At the DFT (r2SCAN) level, magnesium sulfide (MgS) (R3m) shows a conventional cell volume (hexagonal axes, 18 atoms) of 408.4 Å³.